Q: What does HSE06 hybrid DFT give for nickel monogermanide (Pm-3m)?
A: The unit-cell volume is 25.12 Å³, the number of atoms in the cell is 2 and the volume per atom is 12.56 Å³.